| crystal | symmetry | system | theory | result |
|---|---|---|---|---|
| TiRu2MoN4 | P-3m1 | 9 GPa | PBEsol | D(E) averaged from about 0.2 eV below to about 0.2 eV above EF 0.747 states/eV per atom |
| (10-10)-oriented CoPt2Ni3 surface | P-3m1 | slab thickness = 6.8 Å | LDA | D(E) averaged from about 0.2 eV below to about 0.2 eV above EF 1.610 states/eV per atom; spin polarization ratio near the Fermi energy -68.02 %; maximum local spin moment 1.939 μ_B |
| BaMg2Cu3 | P4/mmm | - | PBEsol | D(E) averaged from about 0.2 eV below to about 0.2 eV above EF 0.485 states/eV per atom; Voigt–Reuss–Hill shear modulus 24.97 GPa; VRH Young's modulus 64.48 GPa; elastic stiffness c11 65.24 GPa; elastic stiffness c12 39.46 GPa; elastic stiffness c13 38.87 GPa |
| CrMoN2 | P4/mmm | - | MGGAC | D(E) averaged from about 0.2 eV below to about 0.2 eV above EF 0.727 states/eV per atom; mean Fermi speed 3.945 10⁵ m/s; spin polarization ratio near the Fermi energy 32.71 %; maximum local spin moment 2.815 μ_B |
| InGaTe2 | P4/mmm | at 6 GPa | AM05 | D(E) averaged from about 0.2 eV below to about 0.2 eV above EF 0.413 states/eV per atom |
| Heusler ScPd2Sn | Fm-3m | uniaxially strained by +3% along [001], zero transverse strain | HSE06 | D(E) averaged from about 0.2 eV below to about 0.2 eV above EF 0.370 states/eV per atom; mean Fermi speed 6.507 10⁵ m/s |
| CuZn2Ge | P6_3/mmc | - | PBEsol | D(E) averaged from about 0.2 eV below to about 0.2 eV above EF 0.331 states/eV per atom; elastic stiffness c11 98.27 GPa; elastic stiffness c12 124.5 GPa; elastic stiffness c13 70.28 GPa; elastic stiffness c33 122.8 GPa; elastic stiffness c44 2.82 GPa |
| ZnTi2Te4 | C2/m | - | HSEsol+SOC | D(E) averaged from about 0.2 eV below to about 0.2 eV above EF 0.547 states/eV per atom |